- In5ScN6 [R3]: SevenNet-l3i5 (machine-learned potential) cell volume V (hexagonal axes) 570.6 Å³, number of atoms in the cell 36
- ordered BaAl2Si1.5Sn0.5 [P-4m2, #115]: PET-MAD-S 1.6 (machine-learned potential) cell volume (10 atoms) 229.4 Å³
- RbN3 [C2/m, #12]: r²SCAN+rVV10 unit-cell volume 141.7 Å³, number of atoms in the cell 8
- CdSiP2 [I-42d]: PBE+D3 unit cell volume 334.2 Å³, number of atoms in the cell 16
- BaSr3Ga [C2/m, #12]: r2SCAN unit cell volume (20 atoms) 922.2 Å³
- Cs2H [P4_2/mnm, #136]: r2SCAN volume of the conventional unit cell 304.5 Å³, number of atoms in the cell 6
- Ca4TeSI2 [P2/m, #10]: PBEsol volume of the unit cell (8 atoms) 229.9 Å³
- Ni3Au2AgSb2 [Amm2]: r2SCAN volume of the unit cell 271.1 Å³, number of atoms in the cell 16
- (NH4)2H2P2O6 [Pccn, #56]: r²SCAN+rVV10 cell volume 746.4 Å³, number of formula units Z 4
- Au2RuTe3 [Pm]: r²SCAN+rVV10 cell volume V 1765 Å³, number of formula units Z 13
- AgC4N3 [Ima2]: r2SCAN unit cell volume 510.7 Å³, number of formula units Z 4
- LiYRh4 [P6_3mc, #186]: r2SCAN conventional cell volume 196.9 Å³, number of formula units Z 2
- BaSnO3 [Cmcm]: PET-OMAD-S (machine-learned potential) cell volume (20 atoms) 289.2 Å³
- Sc2FeRu3C2P2 [Cm, #8]: PBEsol cell volume (Z = 2) 260.4 Å³
- Zn2Cd2S2SeTe [Aem2, #39]: r2SCAN unit cell volume 809.8 Å³, number of formula units Z 4
- FePt2 [C2/m, #12]: BEEF-vdW unit cell volume (Z = 2) 88.80 Å³
- MoP [P4/nmm, #129]: PBEsol cell volume 54.19 Å³, number of formula units Z 2
- Ba4CaO5 [I4/mmm, #139]: SevenNet-0 (machine-learned potential) unit-cell volume 413.6 Å³, number of formula units Z 2
- TiSi2N4 [R-3m, #166]: r2SCAN unit cell volume (hexagonal axes, 21 atoms) 219.7 Å³
- BeMoO4 [C2221]: r²SCAN+U unit-cell volume (24 atoms) 462.2 Å³
- PtNiIrAl3 [P4mm, #99]: HISS+SOC volume of the unit cell (6 atoms) 78.10 Å³
- GeC [Iba2]: r2SCAN volume of the unit cell 184.9 Å³, number of atoms in the cell 16
- Ag6AlSn [P4/mmm, #123]: r2SCAN unit cell volume 141.8 Å³, number of atoms in the cell 8, volume per atom 17.73 Å³
- TaN [P6_3/mmc, #194]: PBE unit cell volume (4 atoms) 43.69 Å³, volume per atom 10.92 Å³
- ordered W0.5Mo0.5Te2 [P-6m2, #187]: optB88-vdW unit cell volume (6 atoms) 161.8 Å³
- Pb3GeI8 [R-3m, #166]: r²SCAN+rVV10 unit cell volume (hexagonal axes) 1457 Å³, number of formula units Z 3, volume per atom 40.47 Å³
- NbO [R-3m, #166]: TM cell volume V (hexagonal axes, 6 atoms) 65.17 Å³
- PtAu8 [I4/mmm, #139]: EAM (force field) conventional cell volume 301.7 Å³, number of atoms in the cell 18
- TiCo4Ge6 [I-42m, #121]: PBEsol cell volume 313.4 Å³, number of formula units Z 2, volume per atom 14.25 Å³
- YCuSi [P4/nmm, #129]: BEEF-vdW cell volume V (6 atoms) 111.1 Å³, volume per atom 18.52 Å³
- Cu2GeSn3O6 [Cm]: PBEsol (remark: doubtful: it relaxed to a cell whose proportions differ from the given one's by over 8%) unit cell volume 378.1 Å³, number of formula units Z 2
- CrP [Pnma]: r2SCAN cell volume (8 atoms) 111.6 Å³, volume per atom 13.95 Å³